compound  space group  system  method  remark  result  experiment
L12 Ir3Hf  -  +1.5% shear strain between [001] and [110]  DFT-PBEsol  -  DOS near EF (about ±0.2 eV) 0.693 states/eV per atom; average Fermi velocity 5.042 10⁵ m/s; ΔE vs. the undeformed cell 2.440 meV/atom; τ_shear 3.431 GPa  -
YBa2F7  C2/c, No. 15  -  DFT-HSE06  -  calculated bandgap 9.21 eV  -
Au2MgSc  P4/mmm, No. 123  -  DFT-r2SCAN  -  r2SCAN electron-phonon resistivity at room temperature in the lowest-resistivity direction 12.05 uOhm cm; resistivity ratio of the least conductive to the most conductive direction at the r2SCAN level 1.24; Ziman resistivity ρe-ph at T = 77 K (r²SCAN) 2.94 uOhm cm; phonon-limited (1/ρ)(dρ/dT) at room temperature from r2SCAN 0.346 % per K; Drude mean free time of electrons at room temperature from the r2SCAN functional 8.4 fs; unscreened plasma frequency ωp from the r²SCAN functional 6.48 eV  -
MgAl2Se4/In2Se3-tet van der Waals heterostructure  -  -  r2SCAN+rVV10 with HSE06 band edges  this method failed a lab check: barrier for holes  ΔEv (bottom layer relative to the top layer) -0.120 eV  -
BaLaS2  P63/mmc  -  r2SCAN+rVV10  -  volume-specific absorption cross-section σ_abs/V of a small sphere in H₂O (400–700 nm) 9.6 μm²/μm³; volume-specific absorption cross-section σ_abs/V of a small sphere in H₂O (700–1350 nm) 30 μm²/μm³  -
BiAgRb2  Cmcm, No. 63  -  r2SCAN shifted to the HSE06 gap+SOC  -  calculated onset–gap separation (E_onset − E_gap) 0.39 eV; direct absorption onset at α = 10 μm⁻¹ 1.87 eV; optical absorption coefficient for vertical transitions at a wavelength of 589 nm 28 per μm; ideal solar conversion efficiency of a 0.5 micron thick PV cell without phonon-assisted absorption 22.3 %  -
HfSSe  P6_3mc, No. 186  -  DFT (LDA)  -  formation energy from the elements -1.51 eV per atom  -
GaAlB2O6  R-3, No. 148  point defect V_O^×  DFT-r2SCAN  -  vacancy-induced change in total magnetic moment 0.00 μ_B  -
WC-type NbN  P-6m2  dilute Co solute  DFT-r2SCAN  it replaces Nb; with a chemical potential of -1.63 eV for the replaced atom  impurity solution energy relative to its pure element 2.00 eV  -
4H-SiC with an a-Mg0.6Lu0.4O1.2 overlayer  -  -  r2SCAN with hybrid band edges  a learned potential made the glass  ΔEv (semiconductor relative to the insulator) 2.563 eV  -
Ni5SnS  P4/mmm  -  DFT-r2SCAN  -  bulk modulus 181 GPa  -
defect chalcopyrite Ga2CdTe4  -  -  r2SCAN+rVV10  -  shear modulus 18.3 GPa; E-modulus 46.5 GPa; Poisson ratio 0.27; crystal density 5.66 g/cm³; modulus of hydrostatic compression 33.1 GPa; A^U 1.0  density 5.77 g/cm³ (defect chalcopyrite)
ZnCa2Sb2  Cmc2_1, No. 36  -  r2SCAN+rVV10 and r2SCAN  -  electron Fröhlich parameter αe 0.560; binding energy of the electron polaron 13 meV; polaron mass for electrons 0.33 m_e; Fröhlich polaron coupling constant for holes 0.539; Eb (hole polaron) 13 meV; polaron-renormalized hole effective mass 0.35 m_e  -
Pr4O4Se3  Amm2, No. 38  at 300 K  DFT-r2SCAN  -  κ-weighted median phonon group velocity for transport along the least conductive direction 1.8 km/s; median τ of heat-carrying phonons along the direction of lowest κ 25 ps  -
MoAg2KBr8  P-1, No. 2  -  r2SCAN+U+rVV10  -  avg. Bader vol. (K) 22.3 Å³; avg. Bader vol. (Ag) 19.9 Å³; avg. Bader vol. (Mo) 14.6 Å³; avg. Bader vol. (Br) 32.8 Å³  -
ordered Zn0.5Hg0.5O  C2/c, No. 15  -1.5% biaxial strain in the (001) plane  DFT-r2SCAN  -  length of lattice vector a 12.38 angstrom; b 3.096 angstrom; cell parameter along the c axis 5.775 angstrom; crystal density 9.452 g/cm³; ⟨dNN⟩ 2.020 angstrom; shortest Hg–neighbor distance in the first coordination shell 2.008 angstrom  -
Be2TlRbF6  Imma, No. 74  -  DFT-r2SCAN  -  Rb 4p orbital occupancy per atom 5.9; normalized first moment of the occupied Rb 4p projected density of states about the VBM -7.93 eV; Tl 6s orbital occupancy per atom 1.8; normalized first moment of the occupied Tl 6s projected density of states about the VBM -1.67 eV; Tl 6p orbital occupancy per atom 0.4; normalized first moment of the occupied Tl 6p projected density of states about the VBM -3.05 eV  -
AlRe3Y2  P6_3/mmc, No. 194  -  DFT-r2SCAN  -  average Y Bader charge 1.55 e; average Re Bader charge -1.44 e; average Al Bader charge 1.20 e  -
VCaKCl6  P-31c, No. 163  -  r2SCAN+U+rVV10  -  principal component of the electric field gradient at the potassium site -0.52 ×10²¹ V/m²; K-site field-gradient asymmetry parameter 0.00; abs(CQ) for K 0.763 MHz; highest NQR transition frequency for K 0.382 MHz; principal component of the electric field gradient at the calcium site 1.29 ×10²¹ V/m²; Ca-site field-gradient asymmetry parameter 0.00  -
Pt2RuNi  Pmmm, No. 47  -  DFT-r2SCAN  -  shear modulus 114 GPa; E-modulus 295 GPa; Poisson ratio 0.30; crystal density 16.5 g/cm³; modulus of hydrostatic compression 239 GPa; A^U 0.50  -
V3AuAg2S6  P-62m, No. 189  -  DFT-r2SCAN  -  elastic stiffness constant C11 121 GPa; elastic stiffness constant C12 9.8 GPa; elastic stiffness constant C13 48.0 GPa; elastic stiffness constant C33 342 GPa; elastic stiffness constant C44 18.2 GPa  -
chalcopyrite ZnGeP2  I-42d, No. 122  p-type transport  PBEsol on HSE06 bands+SOC  The power factor isn't converged with the carriers' mesh of wavevectors  μ_drift (300 K) 500 cm²/Vs; density-of-states-weighted mobility at room temperature 170 cm²/Vs; carrier diffusion coefficient at room temperature 13 cm²/s; momentum relaxation time at room temperature 130 fs; percentage of resistivity due to acoustic-phonon scattering, rounded to the nearest 5 percent 15; m*_cond(300 K) 0.45 m_e  -
Cu2La2O5  C2/m, No. 12  -  DFT-HSE06  -  calculated bandgap 2.95 eV  -
Sc5Sb3N  P6_3/mcm, No. 193  -  DFT-r2SCAN  -  Sc 3d orbital occupancy per atom 1.9; barycentre of the filled part of the Sc 3d band referenced to the Fermi energy -2.45 eV; Sb 5s orbital occupancy per atom 1.6; barycentre of the filled part of the Sb 5s band referenced to the Fermi energy -10.33 eV; Sb 5p orbital occupancy per atom 3.9; barycentre of the filled part of the Sb 5p band referenced to the Fermi energy -3.59 eV  -